Computed values

| formula | space group | case | method | result |
|---|---|---|---|---|
| Ru2HfGa | Fm-3m, #225 | 99Ru Mössbauer spectrum | r²SCAN | ruthenium isomer shift referenced to metallic ruthenium -0.43 mm/s; nuclear quadrupole coupling constant of ruthenium 0.00 mm/s |
| Sr6FeRu2O12 | C2/m | 99Ru Mössbauer spectrum | r²SCAN | ruthenium isomer shift referenced to metallic ruthenium -0.10 mm/s; nuclear quadrupole coupling constant of ruthenium 0.27 mm/s; electric field gradient V_zz at Ru 3.45 ×10²¹ V/m²; η_Q(Ru) 0.09 |